First-principles data

Mg$_{2}$AlVO$_{6}$ [R3] / r²SCAN / cell volume V (hexagonal axes, 30 atoms) 287.4 Å³
Y$_{2}$AlGaO$_{4}$S$_{2}$ [I4mm] / MACE-MPA-0+D3(BJ) (machine-learned potential) / unit cell volume 297.8 Å³ / number of formula units Z 2
CrFeCoPb [F-43m] / GGA-PBEsol / volume of the conventional unit cell (16 atoms) 215.1 Å³
ZrNbSi [Pnma] / r²SCAN / conventional cell volume 216.7 Å³ / number of formula units Z 4